DFT-r2SCAN predicts that the Zr₂GaN (10-10) surface (space group P6₃/mmc) has a surface energy of 1.57 J/m2.
DFT-r2SCAN gives the TiMnAl₂ (100) surface (space group P4/mmm) (a half-occupied layer of Al termination above TiMn) a surface energy of 1.96 J/m2.
DFT-r2SCAN gives the LiYO₂ (0001) surface (space group R-3m) a surface energy of 0.39 J/m2.
r²SCAN+rVV10 gives the KSrCu₂Sb₂ (10-13) surface (space group P-3m1) a surface energy of 0.72 J/m2.
DFT-r2SCAN gives the (100) surface of Li2ZnF4 (space group C2/m) a surface energy of 0.28 J/m2.
DFT-r2SCAN gives the Mn₃Si₄ (107) surface (space group I4/mmm) a surface energy of 1.47 J/m2.
DFT-r2SCAN predicts that the Mg₃Nb₂O₈ (010) surface (space group Cmce) (O termination above MgNb) has a surface energy of 1.42 J/m2.
DFT-r2SCAN gives the BiHf₇O₁₆ (100) surface (space group P1) a surface energy of 1.18 J/m2.
DFT-r2SCAN predicts that the ErOsIr (110) surface (space group Imma) has a surface energy of 2.32 J/m2.
r²SCAN+rVV10 gives the As₉F (0001) surface (space group R3) a surface energy of 0.05 J/m2.
r²SCAN+rVV10 gives the ScSb₃S₆ (10-10) surface (space group R-3) a surface energy of 0.29 J/m2.
DFT-r2SCAN predicts that the (101) surface of matlockite-type BaClF (space group P4/nmm) (ending in Cl over F) has a surface energy of 0.42 J/m2.